Q: What does DFT (r2SCAN) give for Cs2RuF6 (space group I4/mmm)?
A: The main component Vzz of the EFG tensor at Cs is -0.92 ×10²¹ V/m², the EFG asymmetry (Cs) is 0.03, the absolute value of eQV_zz/h at the cesium nucleus is 0.077 MHz, the highest nuclear quadrupole resonance frequency of cesium is 0.016 MHz, the main component Vzz of the EFG tensor at Ru is 22.8 ×10²¹ V/m² and the EFG asymmetry (Ru) is 0.15.